When NiCo4VS8 (R3m) is calculated with r2SCAN meta-GGA, the Pugh ratio (K/G) is 1.89, the longitudinal sound velocity is 6.65 km/s, the transverse speed of sound is 3.70 km/s, the mean sound velocity vm is 4.12 km/s, the characteristic Debye temperature Θ is 498 K and the glass limit of κ_lat is 1.3 W/mK.

When K2PbNi(NO2)6 (#202) is calculated with r2SCAN+U, the Pugh ratio (K/G) is 2.28, the longitudinal sound velocity is 4.14 km/s, the transverse speed of sound is 2.18 km/s, the mean sound velocity vm is 2.44 km/s, the characteristic Debye temperature Θ is 305 K and the glass limit of κ_lat is 0.84 W/mK.

We ran r2SCAN meta-GGA on BaFeNiP2 (#119) (remark: metallic, and in good metals electrons carry most of the heat) and found that its Pugh ratio (K/G) is 1.64, its longitudinal sound velocity is 4.96 km/s, its transverse speed of sound is 2.88 km/s, its mean sound velocity vm is 3.20 km/s, its characteristic Debye temperature Θ is 359 K and its glass limit of κ_lat is 0.85 W/mK.

We ran r2SCAN+U on Co2O(PO4) (#15) and found that its Pugh ratio (K/G) is 3.08, its longitudinal sound velocity is 7.26 km/s, its transverse speed of sound is 3.45 km/s, its mean sound velocity vm is 3.89 km/s, its characteristic Debye temperature Θ is 524 K and its glass limit of κ_lat is 1.6 W/mK.

We ran r2SCAN meta-GGA on Ba5Rh2Ag (#140) (remark: metallic, and in good metals electrons carry most of the heat) and found that its Pugh ratio (K/G) is 3.63, its longitudinal sound velocity is 2.26 km/s, its transverse speed of sound is 1.01 km/s, its mean sound velocity vm is 1.14 km/s, its characteristic Debye temperature Θ is 104 K and its glass limit of κ_lat is 0.22 W/mK.

We ran r2SCAN meta-GGA on ScCo6Zn6 (Immm) (remark: metallic, and in good metals electrons carry most of the heat) and found that its Pugh ratio (K/G) is 2.35, its longitudinal sound velocity is 5.22 km/s, its transverse speed of sound is 2.72 km/s, its mean sound velocity vm is 3.04 km/s, its characteristic Debye temperature Θ is 384 K and its glass limit of κ_lat is 1.1 W/mK.

When Zr2AgGa3 (#8) is calculated with r2SCAN meta-GGA (remark: metallic, and in good metals electrons carry most of the heat), the Pugh ratio (K/G) is 2.05, the longitudinal sound velocity is 5.08 km/s, the transverse speed of sound is 2.76 km/s, the mean sound velocity vm is 3.08 km/s, the characteristic Debye temperature Θ is 351 K and the glass limit of κ_lat is 0.86 W/mK.

We ran r2SCAN meta-GGA on CaLa4Mg5 (#123) (remark: metallic, and in good metals electrons carry most of the heat) and found that its Pugh ratio (K/G) is 1.63, its longitudinal sound velocity is 3.90 km/s, its transverse speed of sound is 2.27 km/s, its mean sound velocity vm is 2.52 km/s, its characteristic Debye temperature Θ is 237 K and its glass limit of κ_lat is 0.47 W/mK.

We ran r2SCAN+rVV10 on C22H32Na2O16 (#2) and found that its Pugh ratio (K/G) is 2.40, its longitudinal sound velocity is 4.76 km/s, its transverse speed of sound is 2.46 km/s, its mean sound velocity vm is 2.76 km/s, its characteristic Debye temperature Θ is 394 K and its glass limit of κ_lat is 1.2 W/mK.

We ran r2SCAN meta-GGA on Ca3LaIr (C2/m) (remark: metallic, and in good metals electrons carry most of the heat) and found that its Pugh ratio (K/G) is 1.97, its longitudinal sound velocity is 3.29 km/s, its transverse speed of sound is 1.81 km/s, its mean sound velocity vm is 2.02 km/s, its characteristic Debye temperature Θ is 184 K and its glass limit of κ_lat is 0.36 W/mK.

We ran r2SCAN meta-GGA on PrMg2Ni9 (R-3m) (remark: metallic, and in good metals electrons carry most of the heat) and found that its Pugh ratio (K/G) is 2.11, its longitudinal sound velocity is 5.59 km/s, its transverse speed of sound is 3.01 km/s, its mean sound velocity vm is 3.36 km/s, its characteristic Debye temperature Θ is 422 K and its glass limit of κ_lat is 1.1 W/mK.

When Ba2CuAuAs2 (#187) is calculated with r2SCAN+rVV10 (remark: metallic, and in good metals electrons carry most of the heat), the Pugh ratio (K/G) is 1.73, the longitudinal sound velocity is 3.82 km/s, the transverse speed of sound is 2.18 km/s, the mean sound velocity vm is 2.42 km/s, the characteristic Debye temperature Θ is 243 K and the glass limit of κ_lat is 0.52 W/mK.

When La2GaSi (#38) is calculated with r2SCAN meta-GGA (remark: metallic, and in good metals electrons carry most of the heat), the Pugh ratio (K/G) is 1.50, the longitudinal sound velocity is 4.42 km/s, the transverse speed of sound is 2.63 km/s, the mean sound velocity vm is 2.91 km/s, the characteristic Debye temperature Θ is 289 K and the glass limit of κ_lat is 0.60 W/mK.

We ran r2SCAN meta-GGA on Sr5Si3F (#140) (remark: metallic, and in good metals electrons carry most of the heat) and found that its Pugh ratio (K/G) is 1.45, its longitudinal sound velocity is 4.61 km/s, its transverse speed of sound is 2.76 km/s, its mean sound velocity vm is 3.06 km/s, its characteristic Debye temperature Θ is 298 K and its glass limit of κ_lat is 0.60 W/mK.

We ran r2SCAN meta-GGA on LaTaNbRu2 (#119) (remark: metallic, and in good metals electrons carry most of the heat) and found that its Pugh ratio (K/G) is 4.42, its longitudinal sound velocity is 4.34 km/s, its transverse speed of sound is 1.81 km/s, its mean sound velocity vm is 2.05 km/s, its characteristic Debye temperature Θ is 221 K and its glass limit of κ_lat is 0.58 W/mK.

When Ca2GeSe3 (#71) is calculated with r2SCAN+rVV10, the Pugh ratio (K/G) is 1.56, the longitudinal sound velocity is 4.91 km/s, the transverse speed of sound is 2.89 km/s, the mean sound velocity vm is 3.20 km/s, the characteristic Debye temperature Θ is 327 K and the glass limit of κ_lat is 0.70 W/mK.

When PrLuSe3 (#63) is calculated with r2SCAN+rVV10, the Pugh ratio (K/G) is 2.06, the longitudinal sound velocity is 4.11 km/s, the transverse speed of sound is 2.23 km/s, the mean sound velocity vm is 2.49 km/s, the characteristic Debye temperature Θ is 250 K and the glass limit of κ_lat is 0.54 W/mK.

When C12H28N6NiS2 (#2) is calculated with r2SCAN+rVV10, the Pugh ratio (K/G) is 2.13, the longitudinal sound velocity is 3.58 km/s, the transverse speed of sound is 1.93 km/s, the mean sound velocity vm is 2.15 km/s, the characteristic Debye temperature Θ is 314 K and the glass limit of κ_lat is 0.99 W/mK.

We ran r2SCAN meta-GGA on SrMgSn (#129) (remark: metallic, and in good metals electrons carry most of the heat) and found that its Pugh ratio (K/G) is 1.36, its longitudinal sound velocity is 4.26 km/s, its transverse speed of sound is 2.59 km/s, its mean sound velocity vm is 2.86 km/s, its characteristic Debye temperature Θ is 274 K and its glass limit of κ_lat is 0.54 W/mK.

We ran r2SCAN meta-GGA on CaCuPtO4 (#15) and found that its Pugh ratio (K/G) is 2.74, its longitudinal sound velocity is 5.08 km/s, its transverse speed of sound is 2.52 km/s, its mean sound velocity vm is 2.82 km/s, its characteristic Debye temperature Θ is 369 K and its glass limit of κ_lat is 1.1 W/mK.

When BeBrCl (#46) is calculated with r2SCAN+rVV10, the Pugh ratio (K/G) is 1.55, the longitudinal sound velocity is 2.84 km/s, the transverse speed of sound is 1.67 km/s, the mean sound velocity vm is 1.86 km/s, the characteristic Debye temperature Θ is 191 K and the glass limit of κ_lat is 0.41 W/mK.

We ran r2SCAN+U on CrV2O4 (I41/a) and found that its Pugh ratio (K/G) is 2.07, its longitudinal sound velocity is 7.29 km/s, its transverse speed of sound is 3.95 km/s, its mean sound velocity vm is 4.41 km/s, its characteristic Debye temperature Θ is 596 K and its glass limit of κ_lat is 1.7 W/mK.

We ran r2SCAN meta-GGA on PtIn7GeO8 (F-43m) (remark: metallic, and in good metals electrons carry most of the heat) and found that its Pugh ratio (K/G) is 2.35, its longitudinal sound velocity is 5.12 km/s, its transverse speed of sound is 2.67 km/s, its mean sound velocity vm is 2.99 km/s, its characteristic Debye temperature Θ is 355 K and its glass limit of κ_lat is 0.93 W/mK.

When CaIrAs (#63) is calculated with r2SCAN meta-GGA (remark: metallic, and in good metals electrons carry most of the heat), the Pugh ratio (K/G) is 1.88, the longitudinal sound velocity is 4.58 km/s, the transverse speed of sound is 2.55 km/s, the mean sound velocity vm is 2.84 km/s, the characteristic Debye temperature Θ is 318 K and the glass limit of κ_lat is 0.76 W/mK.